First-principles data

compound; symmetry; theory; reflectivity at 450 nm [%]; reflectivity at 550 nm [%]; reflectivity at 633 nm [%]; reflectivity at 650 nm [%]
Hf6RuAl2; #189; r²SCAN; 49; 48; 48; 50
ScTiP; #129; r²SCAN; 40; 45; 42; 41
RhPd3Sn2; #26; r²SCAN; 49; 53; 60; 60
PaVCo2H6; #166; r²SCAN; 44; 47; 44; 45
GdThPd2; #38; r²SCAN; 44; 49; 50; 50
Cu2Au3Zn; #65; r²SCAN; 49; 72; 89; 91
1T-PtSe2; -; r2SCAN+rVV10; 52; 47; 47; 48
Ca2MgNi4P3; #115; r²SCAN; 36; 49; 54; 54